First-principles data

Crystal & Space group & System & Theory & Remark & Result \\
\hline
Ce$_{3}$ThPu$_{2}$P$_{6}$ & C2/m & - & DFT-r2SCAN & - & E$_{hull}$ 9 meV/atom; atomisation energy per atom 5.41 eV atom⁻¹; density of states at the Fermi level 0.65 per eV per atom; bare Sommerfeld coefficient 18.5 mJ/(mol K²); crystallographic density D$_{x}$ 7.24 g/cm³; ΔH$_{f}$ (incl. SOC) -1.685 eV atom⁻¹ \\
La2MnCuAs2O2 & P-4m2 & - & DFT-r2SCAN & - & phonon contribution to the entropy (T = 50 K) 30.4 J/(mol K); phonon contribution to the entropy (T = 100 K) 88.8 J/(mol K); phonon contribution to the entropy (T = 200 K) 188.0 J/(mol K); phonon contribution to the entropy (T = 298 K) 257.6 J/(mol K); phonon contribution to the entropy (T = 600 K) 389.6 J/(mol K); phonon contribution to the entropy (T = 1000 K) 490.4 J/(mol K) \\
BaLaCuO4 & I4mm & +3% biaxial strain in the (001) plane & PBEsol+DMFT & - & γ 4.816 mJ/(mol K²) \\
NaBaP$_{3}$O$_{6}$N$_{3}$H$_{3}$ & C2/m & - & DFT-r2SCAN & - & phonon contribution to the entropy (T = 50 K) 26 J/(mol K); phonon contribution to the entropy (T = 100 K) 78 J/(mol K); phonon contribution to the entropy (T = 200 K) 180 J/(mol K); phonon contribution to the entropy (T = 298 K) 267 J/(mol K); phonon contribution to the entropy (T = 600 K) 471 J/(mol K); phonon contribution to the entropy (T = 1000 K) 653 J/(mol K) \\
CaLa$_{2}$PtO$_{6}$ & P2$_{1}$/c & - & DFT-r2SCAN & - & heat capacity at 50 K and constant volume 39 J/(mol K); heat capacity at 100 K and constant volume 94 J/(mol K); heat capacity at 200 K and constant volume 167 J/(mol K); heat capacity at 298 K and constant volume 202 J/(mol K); heat capacity at 600 K and constant volume 235 J/(mol K); heat capacity at 1000 K and constant volume 244 J/(mol K) \\
ZrTi5Ru6 & Immm & - & DFT-r2SCAN & - & E$_{hull}$ 27 meV/atom; atomisation energy per atom 6.37 eV atom⁻¹; density of states at the Fermi level 0.21 per eV per atom; bare Sommerfeld coefficient 5.9 mJ/(mol K²); crystallographic density D$_{x}$ 8.69 g/cm³ \\
Ba$_{3}$Fe$_{2}$SnO$_{9}$ & P$\bar{3}$m1 & - & r2SCAN+U & - & E$_{hull}$ 51 meV/atom; density of states at the Fermi level 0.18 per eV per atom; bare Sommerfeld coefficient 6.5 mJ/(mol K²); crystallographic density D$_{x}$ 6.69 g/cm³; ΔH$_{f}$ (incl. SOC) -2.270 eV atom⁻¹ \\
Nb5P4 & I4/m & - & DFT-r2SCAN & - & E$_{hull}$ 179 meV/atom; atomisation energy per atom 5.95 eV atom⁻¹; density of states at the Fermi level 0.37 per eV per atom; bare Sommerfeld coefficient 7.83 mJ/(mol K²); crystallographic density D$_{x}$ 6.07 g/cm³ \\
ZrSc$_{2}$Ir$_{6}$Co$_{3}$ & C2/m & - & PBEsol+DMFT & - & γ 66.80 mJ/(mol K²) \\
Ta$_{4}$CrC$_{4}$ & I4/m & - & PBEsol+DMFT & - & γ 10.809 mJ/(mol K²) \\
PdTi$_{4}$S$_{8}$ & R$\bar{3}$m & - & DFT-r2SCAN & - & E$_{hull}$ 79 meV/atom; atomisation energy per atom 4.91 eV atom⁻¹; density of states at the Fermi level 0.39 per eV per atom; bare Sommerfeld coefficient 12.0 mJ/(mol K²); crystallographic density D$_{x}$ 3.67 g/cm³ \\
NaPd$_{3}$Hg$_{5}$ & P6/mmm & element: Na & r2SCAN, harmonic & - & ratio of the frequencies just above and just below the lowest phonon gap in r2SCAN (1 for a gapless spectrum) 1; vibrational zero-point energy at the r²SCAN level 16.3 meV/atom; harmonic vibrational entropy at 298 K from r2SCAN 459.0 J/(mol K); centroid of the Na-projected phonon DOS calculated with r2SCAN 68 cm⁻¹; average force constant of the Na atoms from the r2SCAN meta-GGA 7 N/m; 1D u$_{rms}$(Na) at 0 K (r2SCAN) 0.1112 Å \\
amorphous Hf50Si29La21 oxide & - & - & r2SCAN+rVV10 & a learned potential made the glass & phonon entropy at 300 K 2.36 k_B per atom; phonon zero-point energy 75.1 meV/atom \\
La$_{3}$Se$_{5}$ & P6$_{3}$/mcm & - & r2SCAN+rVV10 & - & E$_{hull}$ 44 meV/atom; atomisation energy per atom 5.47 eV atom⁻¹; density of states at the Fermi level 0.06 per eV per atom; bare Sommerfeld coefficient 1.12 mJ/(mol K²); crystallographic density D$_{x}$ 6.32 g/cm³ \\
Zr$_{5}$C$_{4}$N & R$\bar{3}$m & - & r2SCAN, harmonic, at constant volume & - & r2SCAN harmonic phonon heat capacity at 298 K 189 J/(mol K) \\
Pr$_{6}$Fe$_{13}$Pb & I4/mcm & - & DFT-r2SCAN & - & E$_{hull}$ 26 meV/atom; density of states at the Fermi level 0.71 per eV per atom; bare Sommerfeld coefficient 33.6 mJ/(mol K²); crystallographic density D$_{x}$ 7.41 g/cm³; total moment (4f moments not included) 0.00 μB per formula unit \\